Ni5YbSi3 (Pnma) by r2SCAN => cell volume (36 atoms) 456.1 Å³, volume per atom 12.67 Å³